Computed values

r2SCAN predicts that Ca2Ni3Si5 in Ibam has an energy above the convex hull of 0.0 meV atom⁻¹, a cohesive energy of the solid of 4.74 eV atom⁻¹, a D(EF) of 0.33 per eV per atom, an unrenormalized Sommerfeld coefficient γ0 of 7.7 mJ/(mol K²) and a ρ_calc of 4.35 g/cm3.

r2SCAN gives Mg4Rh in Pbam an energy above the convex hull of 105 meV atom⁻¹, a cohesive energy of the solid of 2.64 eV atom⁻¹, a D(EF) of 0.40 per eV per atom, an unrenormalized Sommerfeld coefficient γ0 of 4.70 mJ/(mol K²) and a ρ_calc of 3.30 g/cm3.

r2SCAN predicts that Y3TaPt12 in P4/mmm has an energy above the convex hull of 2 meV atom⁻¹, a cohesive energy of the solid of 6.53 eV atom⁻¹, a D(EF) of 0.43 per eV per atom, an unrenormalized Sommerfeld coefficient γ0 of 16.2 mJ/(mol K²), a ρ_calc of 17.24 g/cm3 and a formation enthalpy with spin-orbit coupling of -0.960 eV atom⁻¹.

r2SCAN gives Sr2Pd4SnAs3 in P-4m2 an energy above the convex hull of 64 meV atom⁻¹, a cohesive energy of the solid of 3.98 eV atom⁻¹, a D(EF) of 0.56 per eV per atom, an unrenormalized Sommerfeld coefficient γ0 of 13.3 mJ/(mol K²), a ρ_calc of 7.58 g/cm3 and a formation enthalpy with spin-orbit coupling of -0.794 eV atom⁻¹.